According to DFT-PBEsol, Sr₂PdZn (R3m) has a volume of the unit cell (hexagonal axes, 12 atoms) of 384.8 Å³ and a volume per atom of 32.07 Å³.
According to PET-OMat-S (machine-learned potential), RuNiAl₂ (P4/mmm) has a conventional cell volume (Z = 1) of 51.45 Å³.